BeZnSe$_{2}$ (P$\bar{4}$m2); PBEsol+D3; energy relative to the Pmn21 structure 7.42 meV/atom